First-principles data

Within r2SCAN, tetragonal TiTaPt₆ [#123] is found to have a cell volume of 123.1 Å³ and a number of atoms in the cell of 8.

Zr2N2O [I4/mmm] was studied in SevenNet-l3i5+D3(BJ) (machine-learned potential), where its unit cell volume (10 atoms) equals 180.6 Å³ and its volume per atom equals 18.06 Å³.

Within PBEsol, cubic Ti₆Ga₂O [#225] is found to have a cell volume V of 517.5 Å³ and a number of formula units Z of 4.

tetragonal Ba₅Pb₃O₈ [#107] was studied in SevenNet-0+D3(BJ) (machine-learned potential), where its unit cell volume equals 626.0 Å³ and its number of formula units Z equals 2.

Within HSE06, HfMoN [P4/nmm] is found to have a volume of the conventional unit cell of 78.26 Å³, a number of formula units Z of 2 and a volume per atom of 13.04 Å³.

orthorhombic In₄AlN₃Sb₂ [#44] was studied in PBEsol, where its conventional cell volume (20 atoms) equals 410.1 Å³.

Within PBEsol, monoclinic BeSnPSb [#9] is found to have a volume of the unit cell of 370.6 Å³, a number of formula units Z of 4 and a volume per atom of 23.16 Å³.

monoclinic TaWTi₆C₈ [#10] was studied in MACE-MPA-0 (machine-learned potential), where its unit cell volume (Z = 1) equals 164.7 Å³.

V8CrTa [C2/m] was studied in HSE06, where its volume of the conventional unit cell (Z = 2) equals 267.5 Å³.

Within PBEsol, trigonal CoNi₃Cu₂ [#156] is found to have a cell volume V (Z = 1) of 63.94 Å³.

orthorhombic Mg₃Zn₄O₇ [#44] was studied in PBEsol, where its conventional cell volume (Z = 2) equals 331.0 Å³ and its volume per atom equals 11.82 Å³.

Within rev-vdW-DF2, CuO [P4/nmm] is found to have a volume of the conventional unit cell (4 atoms) of 47.22 Å³ and a volume per atom of 11.81 Å³.

Within BEEF-vdW, orthorhombic Zn₃STe₂ [#44] is found to have a unit-cell volume (Z = 2) of 319.8 Å³.

Within GAM, hexagonal RbTlSc₂S₄ [#187] is found to have a conventional cell volume (Z = 1) of 198.2 Å³.

Fe4PdPtNi10 [P2/m] was studied in r2SCAN, where its cell volume V equals 184.2 Å³ and its number of atoms in the cell equals 16.

Within r2SCAN, tetragonal La₅PdSe₄ [#139] is found to have a volume of the unit cell of 569.4 Å³ and a number of formula units Z of 2.